{"compound": "Sb2TeSe2", "space_group": "R3m", "system": "electrons as charge carriers", "method": "r2SCAN + SOC", "remark": "The undoped crystal's own electrons and holes change the coefficient by 10 μV/K or more up to 10¹⁹ per cm³ at 600 K and up to 10¹⁹ at 900 K, and the second set's often at heavier doping and lower temperature too. Those values, of which some even have their sign reversed, hang on the gap, and on giving electrons and holes the same relaxation time. r2SCAN usually makes a gap too narrow. HSE06 gives these bands a gap of 0.32 eV", "S (900 K, doping 1e+18 cm⁻³) [μV/K]": 36, "S (900 K, doping 1e+19 cm⁻³) [μV/K]": -71, "S (900 K, doping 1e+20 cm⁻³) [μV/K]": -168}